Calculated properties

Fe6Hf5Sc (Immm, #71), Fe-57 Mossbauer data by r²SCAN → average isomer shift relative to α-Fe -0.15 mm/s
Fe5Mn5Si2C2 (Cmcm, #63), Fe-57 Mossbauer data by r²SCAN → average isomer shift relative to α-Fe 0.13 mm/s